crystal & space group & case & method & remark & result \\
\hline
WMoCu2Al8 & P312 & neutral B interstitial, 36-atom cell, from the pure elements & TM & doubtful: it includes the strain energy of another functional's geometry & formation energy 0.42 eV \\
Pd5AuAl6 & Cmmm & - & r²SCAN & - & volume 14.5 Å³ per atom \\
cubic VCoNiAl & F$\bar{4}$3m & - & r²SCAN & - & states at the Fermi level 0.81 per eV per atom \\
monoclinic Na$_5$YbTaP$_4$ & Cc & - & r²SCAN & - & mean Bader charge (Na) 0.82 e; mean Bader charge (Yb) 1.44 e; mean Bader charge (Ta) 1.46 e; mean Bader charge (P) -1.75 e \\